BaAl2ZrO6 (space group R32, rhombohedral) was studied in GGA-PBEsol, where its cell volume V (hexagonal axes, 30 atoms) equals 322.3 Å³.